Computed values

Formula; Symmetry; Case; Functional; Remark; Result
As2CuReV2; Imma, #74; -; optPBE-vdW; doubtful: the cell and its end members may not have kept one structure; energy of mixing from VCuAs and VReAs in the P4/nmm structure -29.15 meV/atom
Ta2W3C2N3; P3m1; -; PET-OMAD-S (machine-learned potential); -; lowest optical phonon at the zone centre (negative if imaginary) 71.59 cm⁻¹
KPt2Te3; R-3m, #166; -; r2SCAN+rVV10; -; "hole mass (in the ab plane) 0.59 m_e; hole mass (along c) 0.49 m_e"
FrLi3S2; P-3m1, #164; +2% equibiaxial strain in (10-10); HSE06+BSE; -; "binding energy of the lowest direct exciton 0.945 eV; refractive index at 589 nm with excitons 2.104"
Cu2GeSb2SiZr2; P-4m2, #115; -; hybrid DFT (HSE06); -; calculated band gap 0.00 eV
Au2In2Sr; Pnma, #62; -; DFT (r2SCAN); -; "nearest neighbours (Au–In) 2.71 Å; nearest neighbours (Sr–Au) 3.23 Å"
Rh6SnZn5; Cmmm, #65; -; DFT (r2SCAN); -; states at the Fermi level 0.34 per eV per atom
beta-silver aluminate; -; strontium atom occupying a silver lattice site (Sr_{Ag}), μ_i fixed by the host's decomposition phases; r2SCAN with HSE06 band edges; -; formation energy with Fermi level at valence band top (charge +1) -0.53 eV